Calculated properties

At the PBEsol+DMFT at 600 K with no U on the anions, paramagnetic level, NbBa2O4 (space group I4/mmm) (double counting: following, bands: pbesol, kelvin: 600) shows a DMFT gap in the paramagnetic phase of 0.0 eV, a correlation-induced mass enhancement calculated with DMFT of 1.22, a γ_DMFT per f.u. of 7.4 mJ/(mol K²), a maximum single-axis long-lived local moment of the paramagnetic phase from DMFT of 0.24 Bohr magnetons and a max. local √⟨m_z²⟩ (DMFT) of 1.551 Bohr magnetons.